Computed values

## InAlO3 (C2/m)
SevenNet-0+D3(BJ) (machine-learned potential) results
unit cell volume (Z = 4): 221.9 Å³

## LuPt3Be2 (P6/mmm)
r2SCAN results
unit cell volume: 87.66 Å³
number of atoms in the cell: 6
volume per atom: 14.61 Å³

## Mo$_3$C$_2$ (R$\bar{3}$c)
r2SCAN+SOC results
unit cell volume (hexagonal axes, Z = 6): 350.6 Å³

## Rb$_2$Ra$_2$O$_3$ (C2/m)
LDA results
unit cell volume (Z = 2): 350.2 Å³

## Si$_7$C (P3m1)
GFN1-xTB (tight binding) results
unit cell volume (Z = 1): 154.4 Å³

## Hf3Pt4 (I4/mmm)
PBEsol results
unit cell volume: 246.7 Å³
number of formula units Z: 2

## BaPtZnGa$_2$ (I$\bar{4}$m2)
LDA results
unit cell volume (Z = 2): 205.4 Å³
volume per atom: 20.54 Å³

## Al$_2$TaBiO$_8$ (P2)
PBE results
unit cell volume (Z = 1): 130.3 Å³
volume per atom: 10.86 Å³

## IrCu2In3 (C2/m)
PBEsol results
unit cell volume: 196.8 Å³
number of atoms in the cell: 12
volume per atom: 16.40 Å³

## KNb8P4Se8 (P-6m2)
r2SCAN+rVV10 results
unit cell volume: 474.2 Å³
number of atoms in the cell: 21

## K$_4$Hf$_2$(O$_2$)F$_{10}$ (Pnnm)
r2SCAN+rVV10 results
unit cell volume: 515.2 Å³
number of formula units Z: 2
volume per atom: 14.31 Å³

## Hf$_3$CdC (Cmcm)
PBEsol results
unit cell volume: 353.9 Å³
number of atoms in the cell: 20

## Cs4SiTe4 (P-43n)
r2SCAN+rVV10 results
unit cell volume (Z = 8): 3420 Å³
volume per atom: 47.50 Å³

## CsCoO$_2$ (P4/nmm)
HISS results
remark: not the ground state
unit cell volume (8 atoms): 141.6 Å³

## K3BiO (P21/m)
r2SCAN+rVV10 results
unit cell volume (Z = 6): 941.4 Å³

## BaMgAg$_2$ (R$\bar{3}$m)
r2SCAN+SOC results
unit cell volume (hexagonal axes): 343.4 Å³
number of formula units Z: 3

## Sr$_2$O$_5$I (C2)
PBEsol results
unit cell volume (Z = 2): 289.2 Å³
volume per atom: 18.07 Å³

## InAl$_3$ (C2/m)
HSE06 results
unit cell volume: 151.8 Å³
number of formula units Z: 2

## CdBe$_4$S$_3$Se$_2$ (R3m)
MACE-MPA-0 (machine-learned potential) results
unit cell volume (hexagonal axes): 535.8 Å³
number of atoms in the cell: 30

## Ti$_4$AgGa$_7$Al$_4$ (Pmmm)
r2SCAN results
unit cell volume: 248.8 Å³
number of atoms in the cell: 16

## RuBiPb (Fdd2)
HSE06 results
unit cell volume (48 atoms): 1149 Å³
volume per atom: 23.94 Å³

## La$_6$N$_5$F$_3$ (R$\bar{3}$m)
r2SCAN results
unit cell volume (hexagonal axes): 757.7 Å³
number of atoms in the cell: 42

## Rb$_2$GeO$_2$S (C2/c)
r2SCAN+rVV10 results
unit cell volume: 475.9 Å³
number of formula units Z: 4

## Sc$_4$Zr (I4/m)
BEEF-vdW results
unit cell volume: 239.4 Å³
number of atoms in the cell: 10

## Lu$_2$HfRe$_5$Al (R$\bar{3}$m)
r2SCAN results
unit cell volume (hexagonal axes, 54 atoms): 950.4 Å³
volume per atom: 17.60 Å³

## KRh$_4$As$_{12}$ (Im$\bar{3}$)
r2SCAN+rVV10 results
unit cell volume (34 atoms): 624.2 Å³

## K5NaS3 (P-62m)
PET-MAD-S 1.6+D3(BJ) (machine-learned potential) results
unit cell volume (Z = 1): 278.9 Å³

## V$_6$MnCo (Pm$\bar{3}$)
SevenNet-l3i5 (machine-learned potential) results
unit cell volume: 100.8 Å³
number of formula units Z: 1

## OsGaAl (Fdd2)
r2SCAN results
unit cell volume: 334.1 Å³
number of formula units Z: 8

## SiSn (R3m)
PBEsol results
unit cell volume (hexagonal axes): 644.0 Å³
number of atoms in the cell: 24

## Mg$_{15}$MnS$_{16}$ (Im$\bar{3}$m)
r2SCANh results
unit cell volume (Z = 2): 1127 Å³

## strontium gallium tantalate (Sr$_2$GaTaO$_6$) (I4/m)
PBEsol results
unit cell volume: 244.4 Å³
number of atoms in the cell: 20
volume per atom: 12.22 Å³